Calculated properties

[r²SCAN] Na2Nb2MoO6 (C2221, No. 20): magnetic moment per formula unit = 0.00 μB
[r2SCAN+rVV10] TiTe3 (titanium tritelluride) (P21/m, No. 11): magnetic moment = 0.00 μB/formula unit